Calculated properties

According to r2SCAN+U, Ca3Ni2O7 (calcium nickel oxide) in Cmc21 has an orbital-resolved DOS at EF for Ca 3d (eV⁻¹ per Ca atom) of 0.014, an orbital-resolved DOS at EF for Ni 3d (eV⁻¹ per Ni atom) of 0.044 and an orbital-resolved DOS at EF for O 2p (eV⁻¹ per O atom) of 0.21. According to DFT-r2SCAN, Ti5Mn4Sn in P4/mmm has an orbital-resolved DOS at EF for Ti 3d (eV⁻¹ per Ti atom) of 0.92, an orbital-resolved DOS at EF for Mn 3d (eV⁻¹ per Mn atom) of 0.79, an orbital-resolved DOS at EF for Sn 5s (eV⁻¹ per Sn atom) of 0.031 and an orbital-resolved DOS at EF for Sn 5p (eV⁻¹ per Sn atom) of 0.18. According to DFT-r2SCAN, NiSnS in P213 has an orbital-resolved DOS at EF for Ni 3d (eV⁻¹ per Ni atom) of 0.15, an orbital-resolved DOS at EF for Sn 5s (eV⁻¹ per Sn atom) of 0.016, an orbital-resolved DOS at EF for Sn 5p (eV⁻¹ per Sn atom) of 0.053 and an orbital-resolved DOS at EF for S 3p (eV⁻¹ per S atom) of 0.072. According to DFT-r2SCAN, SrGaSi (strontium gallium silicide) in P-6m2 has an orbital-resolved DOS at EF for Sr 4d (eV⁻¹ per Sr atom) of 0.49, an orbital-resolved DOS at EF for Ga 4s (eV⁻¹ per Ga atom) of 0.025, an orbital-resolved DOS at EF for Ga 4p (eV⁻¹ per Ga atom) of 0.23 and an orbital-resolved DOS at EF for Si 3p (eV⁻¹ per Si atom) of 0.16. At the DFT-r2SCAN level, AlGe (aluminum germanide) in Cm shows an orbital-resolved DOS at EF for Al 3p (eV⁻¹ per Al atom) of 0.091, an orbital-resolved DOS at EF for Ge 4s (eV⁻¹ per Ge atom) of 0.030 and an orbital-resolved DOS at EF for Ge 4p (eV⁻¹ per Ge atom) of 0.27. According to DFT-r2SCAN, the Y-Ni-Sn compound Y3NiSn3 in C2/m has an orbital-resolved DOS at EF for Y 4d (eV⁻¹ per Y atom) of 0.67, an orbital-resolved DOS at EF for Ni 3d (eV⁻¹ per Ni atom) of 0.48, an orbital-resolved DOS at EF for Sn 5s (eV⁻¹ per Sn atom) of 0.015 and an orbital-resolved DOS at EF for Sn 5p (eV⁻¹ per Sn atom) of 0.27. At the DFT-r2SCAN level, La2Rh5InSi2 in P4/mbm shows an orbital-resolved DOS at EF for La 5d (eV⁻¹ per La atom) of 0.22, an orbital-resolved DOS at EF for La 4f (eV⁻¹ per La atom) of 0.020, an orbital-resolved DOS at EF for Rh 4d (eV⁻¹ per Rh atom) of 0.26, an orbital-resolved DOS at EF for In 5s (eV⁻¹ per In atom) of 0.037, an orbital-resolved DOS at EF for In 5p (eV⁻¹ per In atom) of 0.23 and an orbital-resolved DOS at EF for Si 3p (eV⁻¹ per Si atom) of 0.12. According to r2SCAN+rVV10, Na2HfSnSe4 (sodium hafnium tin selenide) in P2/m has an orbital-resolved DOS at EF for Hf 5d (eV⁻¹ per Hf atom) of 0.20, an orbital-resolved DOS at EF for Sn 5s (eV⁻¹ per Sn atom) of 0.012, an orbital-resolved DOS at EF for Sn 5p (eV⁻¹ per Sn atom) of 0.001 and an orbital-resolved DOS at EF for Se 4p (eV⁻¹ per Se atom) of 0.010. At the DFT-r2SCAN level, the Y-Sc-Mg compound Y3ScMg4 in P4/mmm shows an orbital-resolved DOS at EF for Y 4d (eV⁻¹ per Y atom) of 1.27 and an orbital-resolved DOS at EF for Sc 3d (eV⁻¹ per Sc atom) of 1.46. According to r2SCAN+rVV10, Rb3CePu3S8 (rubidium cerium plutonium sulfide) in R-3m has an orbital-resolved DOS at EF for Ce 5d (eV⁻¹ per Ce atom) of 0.006, an orbital-resolved DOS at EF for Ce 4f (eV⁻¹ per Ce atom) of 5.33, an orbital-resolved DOS at EF for Pu 6d (eV⁻¹ per Pu atom) of 0.032, an orbital-resolved DOS at EF for Pu 5f (eV⁻¹ per Pu atom) of 2.49 and an orbital-resolved DOS at EF for S 3p (eV⁻¹ per S atom) of 0.032. At the DFT-r2SCAN level, the Mg-Bi compound Mg5Bi in R32 shows an orbital-resolved DOS at EF for Bi 6s (eV⁻¹ per Bi atom) of 0.012 and an orbital-resolved DOS at EF for Bi 6p (eV⁻¹ per Bi atom) of 0.54. According to DFT-r2SCAN, the Rh-Cu-Ga compound Rh3CuGa4 in I4/mmm has an orbital-resolved DOS at EF for Rh 4d (eV⁻¹ per Rh atom) of 0.40, an orbital-resolved DOS at EF for Cu 3d (eV⁻¹ per Cu atom) of 0.11, an orbital-resolved DOS at EF for Ga 4s (eV⁻¹ per Ga atom) of 0.035 and an orbital-resolved DOS at EF for Ga 4p (eV⁻¹ per Ga atom) of 0.16. According to DFT-r2SCAN, the Y-Zn-Ga-Al compound Y2Zn4Ga3Al in P-4m2 has an orbital-resolved DOS at EF for Y 4d (eV⁻¹ per Y atom) of 0.49, an orbital-resolved DOS at EF for Zn 3d (eV⁻¹ per Zn atom) of 0.012, an orbital-resolved DOS at EF for Ga 4s (eV⁻¹ per Ga atom) of 0.020, an orbital-resolved DOS at EF for Ga 4p (eV⁻¹ per Ga atom) of 0.25 and an orbital-resolved DOS at EF for Al 3p (eV⁻¹ per Al atom) of 0.19. According to DFT-r2SCAN, the Mg-Cu-Al compound MgCu5Al2 in I41/amd has an orbital-resolved DOS at EF for Cu 3d (eV⁻¹ per Cu atom) of 0.078 and an orbital-resolved DOS at EF for Al 3p (eV⁻¹ per Al atom) of 0.40. At the r2SCAN+rVV10 level, BiGeTe3 in C2/m shows an orbital-resolved DOS at EF for Bi 6s (eV⁻¹ per Bi atom) of 0.006, an orbital-resolved DOS at EF for Bi 6p (eV⁻¹ per Bi atom) of 0.019, an orbital-resolved DOS at EF for Ge 4s (eV⁻¹ per Ge atom) of 0.030, an orbital-resolved DOS at EF for Ge 4p (eV⁻¹ per Ge atom) of 0.015, an orbital-resolved DOS at EF for Te 5s (eV⁻¹ per Te atom) of 0.002 and an orbital-resolved DOS at EF for Te 5p (eV⁻¹ per Te atom) of 0.059. At the DFT-r2SCAN level, Sc3Se2 in R-3m shows an orbital-resolved DOS at EF for Sc 3d (eV⁻¹ per Sc atom) of 0.71 and an orbital-resolved DOS at EF for Se 4p (eV⁻¹ per Se atom) of 0.043.